Computed values

Ba2SrLaSe4 (P2/m); r2SCAN+rVV10; Bader volume averaged over Ba sites 28.2 Å3; Bader volume averaged over Sr sites 19.6 Å3; Bader volume averaged over La sites 23.7 Å3; Bader volume averaged over Se sites 39.3 Å3
IrHfInO6 (#102); DFT (r2SCAN); modulus of rigidity (G) 87.1 GPa; Young's modulus E 231 GPa; Poisson's ratio ν 0.32; mass density 8.86 g/cm³; bulk modulus B 216 GPa; universal anisotropy index A^U 1.6
SnHgAu2S3Te (#8); PET-MAD-S 1.6 (machine-learned potential) (remark: without LO-TO splitting); maximum zone-center phonon frequency (no LO-TO splitting) 335 1/cm
(SbxBi1−x)2Se3 (x = 0.875) (#62), chemically disordered alloy; r2SCAN+rVV10; E_mix 0.4 meV/atom; enthalpic interaction parameter 0.010 eV per shared site; mass density 5.98 g/cm³; excess volume relative to Vegard's law 0.1 %
Cs3Ga4Al5 (I-4m2); DFT (r2SCAN); ab-plane effective electron mass 0.42 m_e; electron effective mass along the c axis 0.37 m_e
ScSbTe3 (#160); r2SCAN+rVV10; ΔH_f -0.77 eV per atom
Mg2TiO4 (magnesium orthotitanate) (#55); DFT (r2SCAN); elastic constant C11 333 GPa; elastic constant C12 76.4 GPa; elastic constant C13 43.3 GPa; elastic constant C22 281 GPa; elastic constant C23 102 GPa; elastic constant C33 388 GPa
Ta2TiSe2S4 (#156); r2SCAN+rVV10; DOS(E_F) (with SOC) 0.35 per eV per atom
MgCu2GeTe4 (#121); r2SCAN+rVV10; energy above the ground-state hull 31 meV/atom; atomization energy per atom 3.33 eV per atom; mass density 5.44 g/cm³; formation enthalpy with spin-orbit coupling -0.303 eV per atom
CoTh2 (#12); DFT (r2SCAN); reflectivity (450 nm) 63 %; reflectivity (550 nm) 66 %; reflectivity (633 nm) 67 %; reflectivity (650 nm) 67 %
Sn4SSeTe2 (#166); vdW-DF2 (remark: without LO-TO splitting); maximum zone-center phonon frequency (no LO-TO splitting) 168 1/cm
RhFeBa2O6 (#225); r2SCAN+U (remark: metallic, and in good metals electrons carry most of the heat); ratio of bulk modulus to shear modulus 1.83; longitudinal sound velocity 6.42 km/s; transverse wave speed c_T 3.61 km/s; average acoustic velocity 4.02 km/s; Θ_D 510 K; minimum lattice thermal conductivity κ_min 1.4 W/m·K
IrCuS2 (#166); hybrid DFT (HSE06); mass density 7.177 g/cm³; average nearest-neighbor distance 2.212 angstrom; unit-cell parameter a 3.595 angstrom; lattice constant c 19.84 angstrom; avg. NN distance at the Cu site (2 neighbors) 2.159 angstrom
TiH2I3 (#194); r2SCAN+U+rVV10; ab-plane effective electron mass 23 m_e; electron effective mass along the c axis 1.9 m_e
CrSnO4 (P21/c), at 600 K; r2SCAN+U; median mean free path of heat-carrying phonons 23 nm; median v_g (heat carriers) 3.8 km/s; median phonon scattering time for heat-carrying modes 5.3 ps
P6/mmm ZrB2(11-20) on P42/nmc HfO2(001); r2SCAN+rVV10 with HSE06 band edges (remark: this method failed a lab check: a barrier's change between two metals on one substrate); Schottky barrier height for electrons 2.14 eV; Schottky barrier height for holes 4.17 eV
NiRu3Pt3 (Pnma); DFT (r2SCAN); volume 14.0 Å³/atom
Pd2Si (palladium silicide) (#62); DFT (r2SCAN); real dielectric function ε_1(633 nm) 3.7; imaginary permittivity ε″ at 633 nm 24
Ti3B4(001) (Immm) grown on ScPtSb(110) (F-43m); r2SCAN+rVV10; shortest nearest-neighbour distance across the interface 2.58 angstrom; interfacial dipole -0.03 eV
Ru3TmB2 (#191); DFT (r2SCAN); Tm 5d projected DOS at the Fermi level (states/eV per Tm atom) 0.14; Ru 4d projected DOS at the Fermi level (states/eV per Ru atom) 1.01; B 2p projected DOS at the Fermi level (states/eV per B atom) 0.13
VYS3 (#62); DFT (r2SCAN); Y phonon band center 132 1/cm; V phonon band center 200 1/cm; S phonon band center 245 1/cm
SnGeO4 (#47), uniaxially strained by +3% along [100]; DFT (r2SCAN); softest optical mode frequency at q = 0 (negative if unstable) 96.97 1/cm
ZnYAsO(1 0 2) (#129), outermost layer ZnO, subsurface As, from the bulk band edges; hybrid DFT (HSE06); surface electron affinity 2.56 eV
tetragonal strontium carbide (#139); PET-OMat (a learned potential that was trained on PBE), at its own relaxed structure and not DFT's; ΔH_f 0.01 eV per atom; vs lab value: formation enthalpy = -18 kcal/mol (298 K)
PbMnSc (#62); hybrid DFT (HSE06) (remark: doubtful: it includes the strain energy of another functional's geometry); ΔH_f -0.21 eV per atom
Zn4B2S6O25 (#147); DFT (r2SCAN); energy above the ground-state hull 0.0 meV/atom; atomization energy per atom 4.53 eV per atom; mass density 3.49 g/cm³
CuAsS2 (#148); DFT (r2SCAN); E_g (r2SCAN, no SOC) 1.09 eV
B-phase vanadium dioxide, neutral O monovacancy, under O-rich conditions, 4i site with fractional coordinates 0.13, 0, 0.51; r2SCAN+U; energy of formation 3.19 eV
CdBeSi2P4 (#82), substitutional Al impurity at the Be site, under the most favorable growth conditions for the defect; r2SCAN with HSE06 band edges; E_f(q = +1, E_F = E_VBM) -1.19 eV; E_f(q = 0, E_F = E_VBM) 0.83 eV
Ir2SrSb2 (#11); DFT (r2SCAN); Sr 4d projected DOS at the Fermi level (states/eV per Sr atom) 0.33; Ir 5d projected DOS at the Fermi level (states/eV per Ir atom) 0.61; Sb 5s projected DOS at the Fermi level (states/eV per Sb atom) 0.034; Sb 5p projected DOS at the Fermi level (states/eV per Sb atom) 0.32
SnAuTl2I6 (#146); r2SCAN+rVV10; ΔH_f -0.42 eV per atom
Ag2SiS3 (#14); DFT (r2SCAN); unit-cell parameter a 6.628 angstrom; b 6.648 angstrom; lattice constant c 13.23 angstrom; mass density 4.391 g/cm³; average nearest-neighbor distance 2.261 angstrom; angle between the a and c axes of the conventional cell 118.1 °; vs lab value: density = 4.3988 g/cm³ (monoclinic, calculated from X-ray cell)